DFT results

Crystal	Space group	Functional	V-projected spin moment magnitude from a calculation with spin-orbit coupling [μ_B]	Total spin moment (SOC included) [μB per formula unit]
VK2I4Br2	C2/m, #12	r2SCAN+U+rVV10	1.19	1.03